tetragonal VZrSi (P4/nmm); PBEsol; unit-cell volume (Z = 2) 95.58 Å³
ScAlO3 perovskite (Pnma); r²SCAN; unit-cell volume (Z = 4) 185.6 Å³
rock-salt thorium mononitride (Fm-3m); r2SCANh; unit-cell volume 137.5 Å³; number of formula units Z 4
Cs2LiCeCl6 (Fm-3m); r2SCAN+rVV10; unit-cell volume (40 atoms) 1181 Å³; volume per atom 29.53 Å³
Sr3Tl6AsP5 (Cm); PBEsol; unit-cell volume (30 atoms) 822.6 Å³
monoclinic Zn56Mg7SrO64 (Cm); r²SCAN; unit-cell volume 3049 Å³; number of formula units Z 2
cubic InCu2 (Fd-3m); WC; unit-cell volume (24 atoms) 347.8 Å³
triclinic NbTaSc2O8 (P1); MACE-MPA-0 (machine-learned potential); unit-cell volume 290.8 Å³; number of formula units Z 2
Be3Zn3P4 (P-43m); r²SCAN; unit-cell volume 153.8 Å³; number of formula units Z 1; volume per atom 15.38 Å³
double perovskite BiCuCs2Cl6; PET-MAD-S 1.6 (machine-learned potential); unit-cell volume 1156 Å³; number of atoms in the cell 40; volume per atom 28.89 Å³
trigonal Re2TaSe4Te2 (P3m1); rev-vdW-DF2; unit-cell volume (Z = 1) 211.8 Å³
rhombohedral PbCaTe2 (R-3m); r2SCAN+rVV10; unit-cell volume (hexagonal axes) 401.9 Å³; number of atoms in the cell 12
rhombohedral PtCdF6 (R-3); PBEsol; unit-cell volume (hexagonal axes, 24 atoms) 330.6 Å³; volume per atom 13.77 Å³
tetragonal YSi2TaO8 (I-4m2); SevenNet-l3i5 (machine-learned potential); unit-cell volume 271.7 Å³; number of atoms in the cell 24; volume per atom 11.32 Å³
rhombohedral Zr3Sc2Y3N8 (R-3m); r²SCAN; unit-cell volume (hexagonal axes) 612.5 Å³; number of atoms in the cell 48
tetragonal Ga3Co4Mo (P4/mmm); r²SCAN; unit-cell volume (Z = 1) 94.16 Å³
orthorhombic Ga5NiMoTi (Pmm2); r²SCAN; unit-cell volume (Z = 1) 116.5 Å³; volume per atom 14.57 Å³
AuZn (P63/mmc); AM05; unit-cell volume 71.99 Å³; number of formula units Z 2; volume per atom 18.00 Å³
tetragonal Al4Ba (I4/mmm); revPBE; unit-cell volume (Z = 2) 239.9 Å³
Ba3SrO4 (Amm2); r²SCAN; unit-cell volume 326.7 Å³; number of formula units Z 2
rhombohedral AgCSO3F3 (silver triflate) (R3); r²SCAN; unit-cell volume (hexagonal axes) 441.7 Å³; number of atoms in the cell 27
tetragonal Ni2CdO4 (I41/a); PET-OMat-S (machine-learned potential); unit-cell volume (Z = 4) 320.6 Å³
tetragonal Sn3PdBa (I4mm); SevenNet-l3i5 (machine-learned potential); unit-cell volume (Z = 2) 280.6 Å³
GdV(BO3)2 (R-3); r²SCAN; unit-cell volume (hexagonal axes, Z = 3) 317.7 Å³; volume per atom 10.59 Å³
monoclinic Sc3Te2Se2 (C2/m); r²SCAN; unit-cell volume (14 atoms) 356.4 Å³; volume per atom 25.46 Å³
fcc copper; PBEsol; unit-cell volume 45.82 Å³; number of atoms in the cell 4
hexagonal TaN (tantalum nitride) (P63mc); PBE; unit-cell volume (4 atoms) 52.62 Å³
rhombohedral In3VO6 (R3); MACE-MPA-0 (machine-learned potential); unit-cell volume (hexagonal axes, 30 atoms) 374.0 Å³
trigonal Mo2HfC2Si (P3m1); MACE-MPA-0 (machine-learned potential); unit-cell volume 77.27 Å³; number of atoms in the cell 6; volume per atom 12.88 Å³
monoclinic Al3GaAs2SbP (Pm); PET-OMAD-S+D3(BJ) (machine-learned potential); unit-cell volume 182.8 Å³; number of formula units Z 1; volume per atom 22.85 Å³
monoclinic GaIn2PAs2 (Cm); PBEsol; unit-cell volume (Z = 2) 305.0 Å³; volume per atom 25.41 Å³
Ba8Mn8O21 (Pm); HSE06; unit-cell volume (37 atoms) 522.8 Å³; volume per atom 14.13 Å³